We ran DFT (PBEsol) on AuMgSb in F$\bar{4}$3m and found that its electron-phonon resistivity at 300 K is 19 μΩ·cm. We ran r2SCAN meta-GGA on AlZr$_3$O in Cmcm and found that its electron-phonon resistivity at 300 K is 38 μΩ·cm. We ran DFT (PBEsol) on TaHf$_2$Si$_6$ in C222 and found that its electron-phonon resistivity at 300 K is 13 μΩ·cm. We ran DFT (PBEsol) on TiSc$_4$N$_5$ in C2/m and found that its electron-phonon resistivity at 300 K is 16 μΩ·cm. We ran PBEsol with spin–orbit coupling on Mg4RhPtSi2 in P-6m2 and found that its electron-phonon resistivity at 300 K is 8 μΩ·cm. We ran r2SCAN meta-GGA on Sc3InN2 in P63/mmc and found that its electron-phonon resistivity at 300 K is 18 μΩ·cm. We ran r2SCAN meta-GGA on LaCu2Si2 in I4/mmm and found that its electron-phonon resistivity at 300 K is 13 μΩ·cm. We ran DFT (PBEsol) on Cu$_2$CaP in I$\bar{4}$m2 and found that its electron-phonon resistivity at 300 K is 66 μΩ·cm. We ran r2SCAN meta-GGA on PdLa in Cmcm and found that its electron-phonon resistivity at 300 K is 23 μΩ·cm. As measured, Hf2InC (P63/mmc) has a resistivity of 19 μΩ cm (300 K). We ran PBEsol with spin–orbit coupling on Hf2InC MAX phase in P63/mmc and found that its electron-phonon resistivity at 300 K is 12 μΩ·cm. We ran DFT (PBEsol) on ScCaS$_2$ in P6$_3$/mmc and found that its electron-phonon resistivity at 300 K is 27 μΩ·cm. When Ni3InSn2 in P6/mmm is calculated with r2SCAN meta-GGA, the electron-phonon resistivity at 300 K is 8 μΩ·cm. We ran r2SCAN meta-GGA on Ni$_4$DyAs$_2$ in P4$_2$/mnm and found that its electron-phonon resistivity at 300 K is 40 μΩ·cm. We ran r2SCAN meta-GGA on Ru$_2$Ba$_2$As$_2$N in C2/m and found that its electron-phonon resistivity at 300 K is 83 μΩ·cm. We ran DFT (PBEsol) on ZnIr$_3$Y$_2$ in R$\bar{3}$m and found that its electron-phonon resistivity at 300 K is 55 μΩ·cm. Experimentally, Ta2C (P-3m1) has a resistivity of 49 μΩ cm (293 K). We ran r2SCAN meta-GGA on anti-CdI2-type tantalum hemicarbide and found that its electron-phonon resistivity at 300 K is 14 μΩ·cm. When CdPd in Pmma (at the lattice parameters of PdAg) is calculated with DFT (PBEsol), the electron-phonon resistivity at 300 K is 3 μΩ·cm. When Nb$_2$WZr in Fm$\bar{3}$m (at the lattice parameters of ZrWMo$_2$) is calculated with DFT (PBEsol), the electron-phonon resistivity at 300 K is 16 μΩ·cm.